First-principles data

We ran DFT (r2SCAN) on LiBi4Nb3O14 in C2/c and found that its E above hull is 0.0 meV atom⁻¹, its cohesive energy of the solid is 5.37 eV per atom, its mass per unit volume is 7.44 g/cm^3 and its spin-orbit-corrected formation energy per atom is -2.112 eV per atom. When TiVO4 in Cm is calculated with r2SCAN+U, the E above hull is 28 meV atom⁻¹ and the mass per unit volume is 3.99 g/cm^3. We ran r2SCAN+rVV10 on CsRbPuBr6 in P-31c and found that its E above hull is 77 meV atom⁻¹, its cohesive energy of the solid is 3.37 eV per atom, its mass per unit volume is 4.04 g/cm^3 and its spin-orbit-corrected formation energy per atom is -1.799 eV per atom. When GaVBr4 in C2/m is calculated with r2SCAN+U+rVV10, the E above hull is 97 meV atom⁻¹ and the mass per unit volume is 4.28 g/cm^3. We ran DFT (r2SCAN) on Sr2ZnGe in P21/m and found that its E above hull is 39 meV atom⁻¹, its cohesive energy of the solid is 2.75 eV per atom and its mass per unit volume is 4.36 g/cm^3. When Zr2(PO4)2(SeO4) in Cc is calculated with DFT (r2SCAN), the E above hull is 0.0 meV atom⁻¹, the cohesive energy of the solid is 5.72 eV per atom and the mass per unit volume is 3.18 g/cm^3. We ran r2SCAN+rVV10 on Bi3TeCl7 in P3m1 and found that its E above hull is 47 meV atom⁻¹, its cohesive energy of the solid is 2.80 eV per atom, its mass per unit volume is 4.66 g/cm^3 and its spin-orbit-corrected formation energy per atom is -0.945 eV per atom. When CsYSnCl6 in P312 is calculated with r2SCAN+rVV10, the E above hull is 62 meV atom⁻¹, the cohesive energy of the solid is 3.95 eV per atom, the mass per unit volume is 2.82 g/cm^3 and the spin-orbit-corrected formation energy per atom is -2.117 eV per atom. We ran DFT (r2SCAN) on CaCuO2 in C2/m and found that its E above hull is 69 meV atom⁻¹, its cohesive energy of the solid is 4.86 eV per atom and its mass per unit volume is 4.62 g/cm^3. When MnInTiSe3 in P21/m is calculated with DFT (r2SCAN), the E above hull is 86 meV atom⁻¹, the cohesive energy of the solid is 3.90 eV per atom and the mass per unit volume is 5.37 g/cm^3. When Na2CrCl2F2 in P-1 is calculated with r2SCAN+U, the E above hull is 14 meV atom⁻¹ and the mass per unit volume is 2.69 g/cm^3. We ran DFT (r2SCAN) on NaCu(SO4)F in C2/c and found that its E above hull is 0.0 meV atom⁻¹, its cohesive energy of the solid is 4.21 eV per atom and its mass per unit volume is 3.59 g/cm^3. We ran DFT (r2SCAN) on Ba6PtCu in P-31c and found that its E above hull is 32 meV atom⁻¹, its cohesive energy of the solid is 2.99 eV per atom, its mass per unit volume is 4.38 g/cm^3 and its spin-orbit-corrected formation energy per atom is -0.252 eV per atom. When TiV3O8 in P1 is calculated with r2SCAN+U, the E above hull is 22 meV atom⁻¹ and the mass per unit volume is 3.92 g/cm^3. We ran r2SCAN+rVV10 on Cd2Zn2Te3Se in C2 and found that its E above hull is 23 meV atom⁻¹, its cohesive energy of the solid is 2.61 eV per atom, its mass per unit volume is 5.73 g/cm^3 and its spin-orbit-corrected formation energy per atom is -0.569 eV per atom. When Co3Mn(PO4)4 in Pm is calculated with r2SCAN+U, the E above hull is 45 meV atom⁻¹ and the mass per unit volume is 3.79 g/cm^3.